Simulation summary

Formula & Symmetry & Functional & Remark & Magnetic moment [μB per formula unit] \\
\hline
Cd$_{7}$MgK$_{2}$ & I4/mmm & r²SCAN & - & 0.00 \\
USb & Fm-3m & PBEsol+SOC & another spin order may be lower & 2.14 \\
MgCd2O3 & Cmcm & HSE & - & 0.00 \\
CaMg2Pd & Cmcm & r²SCAN & - & 0.00 \\
Al$_{4}$Li$_{20}$H$_{7}$F$_{25}$ & R3 & r²SCAN & - & 0.00 \\
Pt$_{3}$Ni$_{4}$V$_{2}$ & P-1 & r²SCAN & - & 1.0 \\
Cu$_{2}$MoTi$_{5}$ & P4mm & r2SCAN+rVV10 & - & 0.00 \\
IrMnYGe$_{2}$ & I-4m2 & r²SCAN & - & 0.00 \\
BiMoF$_{6}$ & R-3 & HSE & - & 3.00 \\
U$_2$PdC$_2$ & I4/mmm, No. 139 & PBEsol+SOC & doubtful & 1.83 \\
MnFe14Ga & Cmmm & r²SCAN & - & 39.62 \\
Fe$_{2}$SrO$_{6}$ & P-31m & PBEsol+U+SOC & not the ground state & 6.00 \\
Ta$_{3}$NdO$_{9}$ & P2$_{1}$/m & r2SCAN+rVV10 & 4f moments left out & 0.00 \\
NiO$_{8}$ICl & R3 & PBE0 & another spin order may be lower & 2.00 \\
Au$_{5}$Co & Cmmm & HISS & not the ground state & 2.02 \\
Mn7Ti4O18 & P3 & r2SCAN+U & the magnetic order is undecided & 13.00 \\
Mg$_{2}$SrRaS$_{4}$ & Cm & r2SCAN+rVV10 & - & 0.00 \\
Cu2MgIn2S5 & Cm & r2SCAN+rVV10 & - & 0.00 \\
AlNiGe & F-43m & r²SCAN & - & 0.00 \\
ThSi2-type GdSi$_{2}$ & - & r²SCAN & - & 0.00 \\
MgK$_{2}$Te$_{2}$ & Ibam & r2SCAN+rVV10 & - & 0.00 \\
PbAg$_{2}$SiS$_{4}$ & I-42m & r²SCAN & - & 0.00 \\
Os$_{6}$Ru$_{2}$B$_{10}$H & P-3m1 & r²SCAN & - & 0.00 \\
Fe$_{4}$HfMg & F-43m & r²SCAN & - & 7.98 \\